DFT results

## PbGeSi14C4 [P1]
GFN1-xTB (tight binding) results
unit cell volume (Z = 1): 359.8 Å³

## NiPdSeTe [P3m1]
PET-OMat-S (machine-learned potential) results
unit cell volume (Z = 1): 74.84 Å³

## Fr4AtBr3 [Cmmm]
r2SCAN+rVV10 results
unit cell volume: 852.8 Å³
number of atoms in the cell: 16
volume per atom: 53.30 Å³

## yttrium bromide [R-3]
r2SCAN+rVV10 results
unit cell volume (hexagonal axes): 820.8 Å³
number of formula units Z: 6

## InZr2C MAX phase
B3LYP results
unit cell volume (8 atoms): 150.4 Å³
volume per atom: 18.80 Å³

## RbNa2YCl6 (rubidium sodium yttrium chloride) [R3]
PET-OMAD-S (machine-learned potential) results
unit cell volume (hexagonal axes, 30 atoms): 859.2 Å³

## Hg5Se4Te [R3m]
HSE06 hybrid DFT results
unit cell volume (hexagonal axes, 30 atoms): 918.5 Å³

## Sn2PbSi5 (tin lead silicide) [P-42m]
vdW-DF3-opt1 results
unit cell volume: 206.4 Å³
number of atoms in the cell: 8

## BaSr3O3 [Ima2]
r2SCAN meta-GGA results
unit cell volume: 778.3 Å³
number of formula units Z: 4

## In2AlGaSe4 (indium aluminum gallium selenide) [P1]
GGA-PBEsol results
unit cell volume (8 atoms): 206.1 Å³

## MoW3S7Te [P3m1]
rVV10 results
unit cell volume: 233.5 Å³
number of formula units Z: 1

## pyrite-type platinum diphosphide [Pa-3]
HSE06 hybrid DFT results
unit cell volume (12 atoms): 184.7 Å³